Calculated properties

| Formula | Symmetry | Theory | Result |
|---|---|---|---|
| Ce2 Cu1 Ir3 | R-3m, rhombohedral | r2SCAN | resistivity times mean free path along worst axis 19.0 ×10⁻¹⁶ Ω m² |
| Zr2Ti3Co4 | P21/c | r2SCAN | resistivity times mean free path along worst axis 30.1 ×10⁻¹⁶ Ω m² |
| Cr1 Ga3 Sc2 | P6₃/mmc, hexagonal | r2SCAN | resistivity times mean free path along worst axis 52.1 ×10⁻¹⁶ Ω m²; spin polarisation of current -59 % |
| Cu1 La2 Rh4 Sn3 | P-4m2, tetragonal | r2SCAN | resistivity times mean free path along worst axis 37.0 ×10⁻¹⁶ Ω m² |
| Pd2 Pt5 Sn1 | Pbam, orthorhombic | r2SCAN | resistivity times mean free path along worst axis 15.3 ×10⁻¹⁶ Ω m² |
| P1 Sc2 Se1 | R-3m, rhombohedral | r2SCAN | resistivity times mean free path along worst axis 24.7 ×10⁻¹⁶ Ω m² |
| Ge3 Ni5 Y1 | Pnma, orthorhombic | r2SCAN | resistivity times mean free path along worst axis 38.4 ×10⁻¹⁶ Ω m² |
| Ag1 La1 Pd2 | R-3m, rhombohedral | r2SCAN | resistivity times mean free path along worst axis 25.5 ×10⁻¹⁶ Ω m² |